Calculated properties

W$_3$Zn$_2$CdIn$_6$ [No. 69], on the lattice of W3Zn2CdAl6
functional: PET-OMAD-S (machine-learned potential)
remark: without LO-TO splitting
maximum zone-center phonon frequency (no LO-TO splitting): 287 1/cm

MgPdCuGe [No. 216]
functional: r2SCAN meta-GGA
density of states at the Fermi energy: 0.27 per eV per atom

ScRuSb [No. 189]
functional: r2SCAN meta-GGA
Sb 5p orbital occupancy per atom: 3.6
band center ε_5p − E$_F$ of occupied Sb states: -3.98 eV

CsDyS$_4$ [No. 125], hydrogen interstitial (H$_\text{i}$)
functional: DD-RSH-CAM
remark: 4f levels left out
(+1/-1) defect level above the top of the valence band: 0.76 eV
(+1/-1) defect level below the bottom of the conduction band: 1.77 eV